First-principles data

| compound | space group | theory | result |
|---|---|---|---|
| orthorhombic Cm2Se2S | Cmcm | DFT-HSE06 | theoretical energy band gap 0.97 eV |
| monoclinic GaI3Li | P21/m | r²SCAN+rVV10 shifted to the HSE06 gap | static refractive index n(0) 2.15; high-frequency dielectric constant 4.64; real refractive index (589 nm) 2.26; optical anisotropy Δn in the long-wavelength limit 0.046; Δn at 589 nm 0.025; νd 13 |